* BeZnS2 in Pna21, (100) surface, 6.2 Å film: DFT-LDA (remark: doubtful: it includes the strain energy of another functional's geometry) surface energy γ 0.63 J/m2
* Ti5N2 in C2/c, (310) surface: r2SCAN meta-GGA surface energy γ 2.45 J/m2
* Sr2Ni3Ge5 in Ibam, (101) surface, no spin: r2SCAN meta-GGA surface energy γ 0.91 J/m2
* CsCl-type RhGd, (110)-oriented surface: r2SCAN meta-GGA surface energy γ 1.26 J/m2
* Mn3MoSm2Ge4 in C222, (130)-oriented surface: r2SCAN meta-GGA surface energy γ 1.30 J/m2
* Si3TeO9 in P63/m, (11-23)-oriented surface: r2SCAN meta-GGA (remark: may be polar) surface energy γ 1.42 J/m2
* GaNb3 in P42/n, (100)-oriented surface: r2SCAN meta-GGA surface energy γ 2.23 J/m2
* Mn6Co5Ga in P3m1, (11-20) surface: r2SCAN meta-GGA surface energy γ 2.16 J/m2
* PdPS in P213, (001) surface, 8.7 Å film: HSE06 hybrid DFT (remark: doubtful: it includes the strain energy of another functional's geometry) surface energy γ 0.32 J/m2
* BiRh3NiY4Te3 in R3m, (10-11)-oriented surface, spin-paired calculation: r2SCAN+rVV10 (remark: may be polar) surface energy γ 1.28 J/m2
* Co5TaTi6 in Immm, (001)-oriented surface, 6.3-Å-thick slab: r2SCAN meta-GGA (remark: doubtful) surface energy γ 2.28 J/m2
* Pt2SrGe2 in P21/c, (201)-oriented surface: r2SCAN meta-GGA surface energy γ 0.95 J/m2
* CaGeSeO6 in P312, (11-20) surface, 4.9 Å film: MS0 (remark: doubtful: it includes the strain energy of another functional's geometry) surface energy γ 0.84 J/m2
* orthorhombic perovskite CoYO3, (100)-oriented surface, spin-paired calculation: r2SCAN meta-GGA surface energy γ 1.78 J/m2
* InNiY in P-62m, (10-11)-oriented surface, spin-paired calculation: r2SCAN meta-GGA surface energy γ 1.34 J/m2
* Ni3MgH6 in R-3m, (13-41)-oriented surface, spin-paired calculation: r2SCAN meta-GGA surface energy γ 0.40 J/m2
* LiGa2 in Imma, (010) surface: r2SCAN meta-GGA surface energy γ 0.56 J/m2
* InLaO in P4/nmm, (201)-oriented surface: r2SCAN meta-GGA surface energy γ 0.61 J/m2
* BiCuBr4 in P-1, (011) surface: r2SCAN meta-GGA surface energy γ 0.12 J/m2
* Al14Ca12O33 in I-4, (100)-oriented surface: r2SCAN meta-GGA (remark: perhaps lowered by a distortion) surface energy γ 1.76 J/m2
* ordered Ga0.875Al0.125As in F-43m, (100)-oriented surface, outermost layer half a layer of Ga, subsurface 4 As: r2SCAN meta-GGA surface energy γ 0.97 J/m2
* Ta2TiSiC4 in P3m1, (11-20) surface, 4.9 Å film: r2SCAN+SOC (remark: doubtful: it includes the strain energy of another functional's geometry) surface energy γ 2.04 J/m2
* GaNaAs in C2/m, (001)-oriented surface, 7.1-Å-thick slab: r2SCAN meta-GGA surface energy γ 0.24 J/m2
* ordered InAs0.5Sb0.5 in I-42d, (110)-oriented surface, 8.9-Å-thick slab: MS-B86bl (remark: doubtful: it includes the strain energy of another functional's geometry) surface energy γ 0.37 J/m2